Calculated properties

LaNiPtSn2 (#129); r²SCAN; plasma frequency 4.59 eV; rms Fermi velocity 5.52 ×10⁵ m/s; resistivity times mean free path 13.7 ×10⁻¹⁶ Ω m²; lowest plasma frequency 3.97 eV; highest plasma frequency 4.87 eV; resistivity times mean free path along best axis 12.3 ×10⁻¹⁶ Ω m²
ordered Hf0.5Zr0.5Mo (#225), on the lattice of HfTaMo2; LDA; theoretical band gap 0.00 eV
CaCo2Si3 (#63); r²SCAN; elastic constant (C44) 83.7 GPa; elastic constant (C55) 70.9 GPa; elastic constant (C66) 69.7 GPa
GdPaRh2 (#11); r²SCAN; states at the Fermi level 0.63 per eV per atom
NaCl-type NaI (100)/tetragonal Rb2CaH4 (001) heterostructure, fit 2; r2SCAN+rVV10 with HSE06 band edges; valence offset (film less substrate) -0.888 eV; conduction offset (film less substrate) -0.847 eV
ZrIrGe (#62); r²SCAN; unscreened plasma energy of free electrons 2.95 eV; least unscreened plasma energy over polarisations 2.59 eV; lowest plasmon 20.87 eV; sunlight absorbed by an opaque piece 50 %; daylight through a 10 nm film 23 %; width of hyperbolic range 0.00 eV
Cu4SnP10 (#160); HSE06 with spin–orbit coupling; undoped Seebeck coefficient with scattering by density of states (600 K) -797 μV/K; undoped Seebeck coefficient with scattering by density of states (900 K) -556 μV/K
ScSbSe3 (R3m), electrons; r2SCAN with spin–orbit coupling (remark: The undoped crystal's own electrons and holes change the coefficient by 10 μV/K or more up to 10¹⁸ per cm³ at 900 K, and the second set's often at heavier doping and lower temperature too. Those values hang on the gap, and on giving electrons and holes the same relaxation time. r2SCAN usually makes a gap too narrow. HSE06 gives these bands a gap of 0.98 eV); highest power factor over relaxation time (with a coefficient of at least 100 microvolt per K, 300 K) 3.2 ×10¹⁰ W/(m K² s)
ZnHfS3 (#167); RS-DDH; theoretical band gap 1.85 eV
CdBeTe2 (#122), Cd on the Te site (Cd_{Te}); r2SCAN+rVV10 with HSE06 band edges; transition level above valence band (+2/+1) 0.90 eV; transition level below conduction band (+2/+1) 1.84 eV; transition level above valence band (+1/0) 1.11 eV; transition level below conduction band (+1/0) 1.63 eV; transition level above valence band (0/-1) 1.73 eV; transition level below conduction band (0/-1) 1.01 eV
CsSrH2F (P4/mmm); r²SCAN; mean Bader basin volume (Cs) 39.3 Å³; mean Bader basin volume (Sr) 19.1 Å³; mean Bader basin volume (H) 17.4 Å³; mean Bader basin volume (F) 18.8 Å³
SnMgSe2 (#186), +0.8% uniaxial strain along [1-100]; r2SCAN+rVV10; lattice constant a 4.135 Å; lattice constant c 15.34 Å; density 4.429 g/cm³; mean distance to the nearest neighbour 2.632 Å; shortest distance from Mg to its first shell of neighbours 2.540 Å; longest distance from Mg to its first shell of neighbours 2.640 Å
La2MgZrO6 (#14); r2SCAN+rVV10; shear modulus 79 GPa; Young's modulus 203 GPa
Mn2CoAl (#216), W on the Co site (W_{Co}), 12.5% W; r²SCAN (remark: doubtful); lattice constant a 5.934 Å; mean distance from the doped site to its 8 nearest neighbours 2.657 Å; change in volume per atom 1.404 %
KMgCl3 (#127); r²SCAN; electrons per atom (filled shells, K 3p) 6.0; band centre from the valence band top (filled shells, K 3p) -11.38 eV; electrons per atom (filled shells, Cl 3p) 5.8; band centre from the valence band top (filled shells, Cl 3p) -1.37 eV
Zr2Rh5Sb (#55); r²SCAN; nearest neighbours (Rh–Sb) 2.65 Å; nearest neighbours (Zr–Rh) 2.70 Å